Calculated properties

[r2SCAN+rVV10] Mg2Cd2TeSe3 (space group C2, monoclinic): Te-site Vzz = -11.0 ×10²¹ V/m², electric field gradient asymmetry η at the tellurium nucleus = 0.86
[DFT-r2SCAN] LiNb3O8 (space group C2/c): bulk-to-shear modulus ratio = 1.81, longitudinal speed of sound = 6.09 km s⁻¹, S-wave velocity VS = 3.44 km s⁻¹, mean sound speed = 3.82 km s⁻¹, TD = 504 K, glass limit of κ_lat = 1.4 W/m-K
[DFT-r2SCAN] Ti3InN (space group Cmmm): shear modulus = 67.3 GPa, elastic modulus = 173 GPa, ν = 0.29, density = 5.93 g cm⁻³, bulk modulus of elasticity = 136 GPa; vs measured: Ti3InN (cubic, Pm-3m): density 6.15 g/cm³ (X-ray density)
[DFT-r2SCAN] Ba2Ca3Si7 (space group P-62m, hexagonal): maximum ρλ over the transport axes = 200 ×10⁻¹⁶ Ω m²